With DFT (r2SCAN), we obtain for ordered Ta2W0.5Mo0.5 (P4/mmm) a Ta 5d electron count per atom (filled states) of 4.0, an occupied Ta 5d band center relative to the Fermi level of -1.93 eV, a W 5d electron count per atom (filled states) of 5.0, an occupied W 5d band center relative to the Fermi level of -2.04 eV, a Mo 4d electron count per atom (filled states) of 5.4 and an occupied Mo 4d band center relative to the Fermi level of -1.94 eV.
With DFT (r2SCAN), we obtain for MnGa (Pnma) a ρ of 7.19 g/cm^3, a decomposition energy ΔEd (compound minus competing phases) of 57 meV/atom, a cohesive energy per atom of 3.21 eV/atom and a DOS at EF of 0.39 per eV per atom.